r2SCAN + spin-orbit coupling gives holes in TlIO4 in I41/a a thermopower at room temperature for a doping level of 1e+18 cm⁻³ of 744 uV/K, a thermopower at room temperature for a doping level of 1e+19 cm⁻³ of 546 uV/K, a thermopower at room temperature for a doping level of 1e+20 cm⁻³ of 348 uV/K and a thermopower at room temperature for a doping level of 1e+21 cm⁻³ of 150 uV/K.
r²SCAN gives a Sn-on-In substitution complexed with an O vacancy in Ga1 In1 O4 Zn1 in P2/m, No. 10 (modeled as an ordered alloy) a metastable (3+/2+) charge transition level above the VBM of 1.33 eV and a metastable (2+/+) charge transition level above the VBM of 0.98 eV.
r2SCAN+rVV10 predicts that amorphous titanium tantalum niobium barium oxide (Ta/(Ti+Ta+Nb+Ba) = 0.28, Nb/(Ti+Ta+Nb+Ba) = 0.06, Ba/(Ti+Ta+Nb+Ba) = 0.05) (remark: a learned potential made the glass) has a harmonic lattice specific heat C_V at 100 K of 0.178 J g⁻¹ K⁻¹, a harmonic lattice specific heat C_V at 150 K of 0.274 J g⁻¹ K⁻¹, a harmonic lattice specific heat C_V at 200 K of 0.350 J g⁻¹ K⁻¹, a harmonic lattice specific heat C_V at 250 K of 0.408 J g⁻¹ K⁻¹, a harmonic lattice specific heat C_V at room temperature of 0.452 J g⁻¹ K⁻¹ and a harmonic lattice specific heat C_V at 400 K of 0.508 J g⁻¹ K⁻¹.
r²SCAN gives K2 Na3 O10 P3 in C2/c, No. 15 a mean force-constant self-term for K of 46 N/m, a mean force-constant self-term for Na of 48 N/m, a mean force-constant self-term for P of 1035 N/m and a mean force-constant self-term for O of 351 N/m.
PBEsol+DMFT at 600 K gives layered perovskite Sr2MoO4 a magnetic-ion character at the poorer band edge in DMFT, set to 0 if gapless or if a wide band determines the gap of 0.00 %.
r²SCAN gives Ge2 Lu2 O7 in P41212, No. 92 an ω_max of 912 1/cm, a frequency of the highest longitudinal optical (LO) mode at the Γ point of 912 1/cm, an average phonon frequency of 376 1/cm, a first-moment Debye temperature of 721 K, a maximum phonon gap width Δω_max of 119 1/cm and a zero-point energy correction of 69.8 meV/atom.
r²SCAN predicts that B6 P1 in R-3m, No. 166 (absolute temperature 600 K) has a κ_L,a of 71 W/(m·K), a κ_lat (b axis) of 71 W/(m·K) and a κ_L along c of 65 W/(m·K).
r2SCAN+rVV10 predicts that amorphous Si92Al8 oxynitride with 30% N (remark: a learned potential made the glass) has a mass density (ρ) of 2.535 g/cm3, a Young's modulus of elasticity of 125.921 GPa, an avg. CN of cations of 3.987, a mean bond length of 1.677 Å and a formation energy per atom (E_form) of -2.309 eV/atom.